DFT results

Compound & Space group & Functional & Remark & Result \\
\hline
tetragonal GaHg2Ni3 & P4/mmm, no. 123 & PET-OMat-S (machine-learned potential) & - & volume of the unit cell (6 atoms) 87.51 Å³; volume per atom 14.59 Å³ \\
NiMnO3 & C2/m & DFT (r2SCAN) & - & volume of the unit cell 378.0 Å³; number of atoms in the cell 40 \\
orthorhombic Zr2GeSiTe8 & Pmmm, no. 47 & MACE-MPA-0 (machine-learned potential) & - & volume of the unit cell 376.6 Å³; number of atoms in the cell 12 \\
orthorhombic Mo3LaN5 & Pma2, no. 28 & DFT (r2SCAN) & - & volume of the unit cell (36 atoms) 441.7 Å³; volume per atom 12.27 Å³ \\
trigonal LuCsS2O8 & P-3m1, no. 164 & DFT (LDA) & - & volume of the unit cell (12 atoms) 201.2 Å³; volume per atom 16.77 Å³ \\
In4AlSb5 & R3m & DFT-PBEsol & - & volume of the unit cell (hexagonal axes) 1006 Å³; number of atoms in the cell 30 \\
Ge2Mg2Se2STe & Cm & hybrid DFT (HSE06) & - & volume of the unit cell 362.8 Å³; number of formula units Z 2; volume per atom 22.67 Å³ \\
tetragonal Ga10PdGd2 & I4/mmm, no. 139 & PBE+U & - & volume of the unit cell 510.4 Å³; number of formula units Z 2 \\
zinc blende BP & F-43m, no. 216 & DFT-PBEsol & - & volume of the unit cell (8 atoms) 92.37 Å³ \\
tetragonal Ga2Ca3O6 & I4/mmm, no. 139 & hybrid DFT (HSE06) & - & volume of the unit cell (22 atoms) 269.5 Å³; volume per atom 12.25 Å³ \\
hexagonal Al4La3Ge2 & P-62m, no. 189 & AM05 & - & volume of the unit cell 201.1 Å³; number of atoms in the cell 9 \\
trigonal ZrScN & P3m1, no. 156 & DFT (r2SCAN) & - & volume of the unit cell (Z = 1) 48.75 Å³ \\
WC-type RuC & - & MACE-MPA-0 (machine-learned potential) & doubtful: it relaxed to a cell whose proportions differ from the given one's by over 8% & volume of the unit cell 19.24 Å³; number of atoms in the cell 2; volume per atom 9.619 Å³ \\
rhombohedral Cu4SrP2 & R-3m, no. 166 & DFT (r2SCAN) & - & volume of the unit cell (hexagonal axes) 328.2 Å³; number of formula units Z 3 \\
Li2FeH6 & Imm2 & DFT (r2SCAN) & - & volume of the unit cell 141.3 Å³; number of formula units Z 2 \\
monoclinic Ac2HAsO2 & Cm, no. 8 & DFT (LDA) & - & volume of the unit cell 226.6 Å³; number of atoms in the cell 12 \\
rhombohedral HfPbSc2O6 & R3, no. 146 & vdW-DF3-opt1 & - & volume of the unit cell (hexagonal axes, Z = 3) 386.8 Å³; volume per atom 12.89 Å³ \\
SrMg2P2O8 & P-3 & hybrid DFT (HSE06) & - & volume of the unit cell (13 atoms) 186.6 Å³ \\
orthorhombic Bi3Sc5 & Pnma, no. 62 & DFT (r2SCAN) & - & volume of the unit cell 790.4 Å³; number of atoms in the cell 32 \\
orthorhombic PbSrCu2Lu2Se6 & Amm2, no. 38 & r2SCAN+rVV10 & - & volume of the unit cell (24 atoms) 556.9 Å³ \\
tetragonal AlCrP & I4mm, no. 107 & DFT (r2SCAN) & - & volume of the unit cell (6 atoms) 73.02 Å³ \\
HfFeIrIn & F-43m & hybrid DFT (HSE06) & - & volume of the unit cell 255.6 Å³; number of formula units Z 4 \\
hexagonal GaTeCl & P6_3mc, no. 186 & r2SCAN+D4 & - & volume of the unit cell (6 atoms) 185.0 Å³; volume per atom 30.83 Å³ \\
rhombohedral Mo3In2ZnN6 & R3m, no. 160 & r2SCAN+rVV10 & - & volume of the unit cell (hexagonal axes) 431.6 Å³; number of atoms in the cell 36 \\
Co2AlSi & Fm-3m & PET-OMat-S (machine-learned potential) & - & volume of the unit cell (16 atoms) 177.7 Å³ \\
InAlO3 & P63/mmc & SevenNet-0 (machine-learned potential) & - & volume of the unit cell (Z = 2) 112.6 Å³ \\
gamma-Nb4N3 & I4/mmm & PET-OMAD-S (machine-learned potential) & - & volume of the unit cell 163.4 Å³; number of formula units Z 2 \\
tetragonal TiZr2HfO8 & I-42m, no. 121 & DFT (r2SCAN) & - & volume of the unit cell 264.3 Å³; number of formula units Z 2; volume per atom 11.01 Å³ \\
tetragonal In2MgGeN4 & I-4, no. 82 & DFT (r2SCAN) & - & volume of the unit cell 216.3 Å³; number of atoms in the cell 16 \\
trigonal Al2Ge2Te5 & P-3m1, no. 164 & r2SCAN+D4 & - & volume of the unit cell 272.5 Å³; number of atoms in the cell 9 \\
hexagonal Cu2Pd3Sr & P6/mmm, no. 191 & DFT-PBEsol & - & volume of the unit cell 102.1 Å³; number of formula units Z 1; volume per atom 17.02 Å³ \\
ZrFeRu4 & F-43m & DFT (r2SCAN) & - & volume of the unit cell 375.2 Å³; number of atoms in the cell 24 \\